Compound & Space group & System & Theory & Calculated band gap [eV] & experimental value \\
\hline
tetragonal RhAgCu$_2$ & #123 & lattice fixed to that of NiAgCu$_2$ & GGA-PBE & 0.00 & - \\
cubic MgSe & #217 & - & GW (G0W0@HSE06) & 5.00 & MgSe (zinc blende, F-43m): band gap = 4.05 eV (300 K) \\